Calculated properties

Compound; Space group; System; Method; Result
PbSnIn2Au8Sb4; Cmmm, orthorhombic; -; r2SCAN+SOC; average DOS within approximately ±0.4 eV of the Fermi level 0.409 states/eV per atom
CuAcOTe; P4/nmm, tetragonal; +2% (001) biaxial strain; TM; "E_strain 5.311 meV/atom; average in-plane stress (tensile positive) 2.006 GPa"